Simulation summary

We ran r2SCAN with HSE06 band edges on a chromium-for-indium substitution (Cr$_{\mathrm{In}}$) in LaInS$_3$ in Pnma, no. 62 and found that its no. of unpaired electrons for defect charge +2 is 3 and its no. of unpaired electrons for defect charge 0 is 3. When a zirconium self-interstitial (Zr$_{\mathrm{i}}$) in Zr(PO$_4$)F in C2/c, no. 15 is calculated with r2SCAN with HSE06 band edges (remark: further charges may be stable), the no. of unpaired electrons for defect charge +4 is 0.00, the no. of unpaired electrons for defect charge +3 is 1, the no. of unpaired electrons for defect charge +2 is 0.00 and the no. of unpaired electrons for defect charge +1 is 1. When a manganese-for-zinc substitution (Mn$_{\mathrm{Zn}}$) in ordered Cd$_{0.5}$Zn$_{0.5}$Se in Pmn2$_1$, no. 31 is calculated with r2SCAN+rVV10 with HSE06 band edges (remark: further charges may be stable), the no. of unpaired electrons for defect charge 0 is 5. We ran r2SCAN with HSE06 band edges on a silicon-for-antimony substitution (Si$_{\mathrm{Sb}}$) in BaNbSbO$_6$ in P$\bar{3}$1c, no. 163 (remark: further charges may be stable) and found that its no. of unpaired electrons for defect charge 0 is 1 and its no. of unpaired electrons for defect charge -1 is 0.00. When Mg on Y's site in orthorhombic Y2TiO5 in Pnma (site 4c at 0.12 0.25 0.22) is calculated with r2SCAN with HSE06 band edges, the no. of unpaired electrons for defect charge +2 is 1, the no. of unpaired electrons for defect charge +1 is 0.00, the no. of unpaired electrons for defect charge 0 is 1 and the no. of unpaired electrons for defect charge -1 is 0.00. When a lithium-for-magnesium substitution (Li$_{\mathrm{Mg}}$) in CaTi2O4-type MgAl$_2$O$_4$ is calculated with r2SCAN with HSE06 band edges (remark: further charges may be stable), the no. of unpaired electrons for defect charge 0 is 1 and the no. of unpaired electrons for defect charge -1 is 0.00. We ran r2SCAN with HSE06 band edges on a missing phosphorus atom (v$_{\mathrm{P}}$) in BaSi$_2$P$_2$ in P4$_2$mc, no. 105 and found that its no. of unpaired electrons for defect charge +1 is 0.00, its no. of unpaired electrons for defect charge 0 is 1 and its no. of unpaired electrons for defect charge -1 is 0.00. We ran r2SCAN with HSE06 band edges on a missing gallium atom (v$_{\mathrm{Ga}}$) in ordered Ga$_{0.25}$Al$_{0.75}$As in P$\bar{4}$3m, no. 215 and found that its no. of unpaired electrons for defect charge +3 is 0.00, its no. of unpaired electrons for defect charge +1 is 0.00, its no. of unpaired electrons for defect charge 0 is 3, its no. of unpaired electrons for defect charge -1 is 2, its no. of unpaired electrons for defect charge -2 is 1 and its no. of unpaired electrons for defect charge -3 is 0.00. We ran r2SCAN with HSE06 band edges on a copper antisite on the hafnium site (Cu$_{\mathrm{Hf}}$) in Cu$_2$HfSe$_3$ in C2/m, no. 12 and found that its no. of unpaired electrons for defect charge -2 is 1. We ran r2SCAN with HSE06 band edges on a missing zinc atom (v$_{\mathrm{Zn}}$) in Zn$_2$SnSiN$_4$ in Pmn2$_1$, no. 31 and found that its no. of unpaired electrons for defect charge -1 is 1 and its no. of unpaired electrons for defect charge -2 is 0.00. We ran r2SCAN+rVV10 with HSE06 band edges on a ruthenium-for-tungsten substitution (Ru$_{\mathrm{W}}$) in 2H-WSe$_2$ in P6$_3$/mmc, no. 194 and found that its no. of unpaired electrons for defect charge +2 is 0.00, its no. of unpaired electrons for defect charge +1 is 1, its no. of unpaired electrons for defect charge 0 is 0.00 and its no. of unpaired electrons for defect charge -1 is 1. We ran r2SCAN with HSE06 band edges on a magnesium-for-lanthanum substitution (Mg$_{\mathrm{La}}$) in La$_3$ONS$_2$ in C2/m, no. 12 (Wyckoff position 4i (0.2, 0, 0.67)) and found that its no. of unpaired electrons for defect charge 0 is 1 and its no. of unpaired electrons for defect charge -1 is 0.00. We ran r2SCAN with HSE06 band edges on a palladium-for-hafnium substitution (Pd$_{\mathrm{Hf}}$) in HfO$_2$ in Pca2$_1$, no. 29 and found that its no. of unpaired electrons for defect charge -4 is 0.00. We ran r2SCAN with HSE06 band edges on a magnesium-for-yttrium substitution (Mg$_{\mathrm{Y}}$) in Y$_3$CuGeS$_7$ in P6$_3$, no. 173 (remark: further charges may be stable) and found that its no. of unpaired electrons for defect charge 0 is 1 and its no. of unpaired electrons for defect charge -1 is 0.00. We ran r2SCAN with HSE06 band edges on a thallium-for-lead substitution (Tl$_{\mathrm{Pb}}$) in NaPbB$_5$O$_9$ in P2$_1$/c, no. 14 and found that its no. of unpaired electrons for defect charge +1 is 0.00, its no. of unpaired electrons for defect charge 0 is 1 and its no. of unpaired electrons for defect charge -1 is 0.00. We ran r2SCAN with HSE06 band edges on an indium self-interstitial (In$_{\mathrm{i}}$) in CuAu-ordered CuInS$_2$ (remark: further charges may be stable) and found that its no. of unpaired electrons for defect charge +3 is 0.00, its no. of unpaired electrons for defect charge +2 is 1 and its no. of unpaired electrons for defect charge +1 is 0.00. When a nitrogen-for-selenium substitution (N$_{\mathrm{Se}}$) in Y$_2$Se$_3$ in Fddd, no. 70 (Wyckoff position 32h (0.12, 0.37, 0.21)) is calculated with r2SCAN+rVV10 with HSE06 band edges (remark: further charges may be stable), the no. of unpaired electrons for defect charge 0 is 1 and the no. of unpaired electrons for defect charge -1 is 0.00. We ran r2SCAN with HSE06 band edges on a fluorine-for-oxygen substitution (F$_{\mathrm{O}}$) in TlVO(SO$_4$)$_2$ in P2$_1$2$_1$2$_1$, no. 19 (4a (0.21, 0.23, 0.62)) (remark: further charges may be stable) and found that its no. of unpaired electrons for defect charge +1 is 0.00 and its no. of unpaired electrons for defect charge 0 is 1. When a fluorine-for-tellurium substitution (F$_{\mathrm{Te}}$) in B3 MgTe is calculated with r2SCAN+rVV10 with HSE06 band edges, the no. of unpaired electrons for defect charge +1 is 0.00, the no. of unpaired electrons for defect charge 0 is 1 and the no. of unpaired electrons for defect charge -1 is 0.00. When a europium-for-barium substitution (Eu$_{\mathrm{Ba}}$) in Ba$_4$B$_2$ON$_4$ in Cmce, no. 64 (Wyckoff position 8f (0, 0.19, 0.31)) is calculated with r2SCAN with HSE06 band edges (remark: further charges may be stable), the no. of unpaired electrons for defect charge +2 is 5, the no. of unpaired electrons for defect charge +1 is 6, the no. of unpaired electrons for defect charge 0 is 7 and the no. of unpaired electrons for defect charge -1 is 8. We ran r2SCAN with HSE06 band edges on Sc vacancy in ScAl3N4 in Cm (remark: further charges may be stable) and found that its no. of unpaired electrons for defect charge +3 is 0.00, its no. of unpaired electrons for defect charge +2 is 1, its no. of unpaired electrons for defect charge 0 is 3, its no. of unpaired electrons for defect charge -1 is 2, its no. of unpaired electrons for defect charge -2 is 1 and its no. of unpaired electrons for defect charge -3 is 0.00. We ran r2SCAN+rVV10 with HSE06 band edges on a missing oxygen atom (v$_{\mathrm{O}}$) in K$_5$AgO$_2$S in P4/mmm, no. 123 and found that its no. of unpaired electrons for defect charge +1 is 1 and its no. of unpaired electrons for defect charge 0 is 0.00. When a copper antisite on the germanium site (Cu$_{\mathrm{Ge}}$) in wurtzite-stannite Cu$_2$HgGeS$_4$ in Pmn2$_1$, no. 31 is calculated with r2SCAN with HSE06 band edges, the no. of unpaired electrons for defect charge -1 is 2. When La on Sr's site in Sr4Ta2O9 in P63/m (site 2b at 0 0 0) is calculated with r2SCAN with HSE06 band edges (remark: further charges may be stable), the no. of unpaired electrons for defect charge +1 is 0.00 and the no. of unpaired electrons for defect charge 0 is 1.